At the MACE-MPA-0 (machine-learned potential) level, tantalum titanium oxide (TaTi3O8) in Pmmm shows a cell volume V (Z = 1) of 133.2 Å³.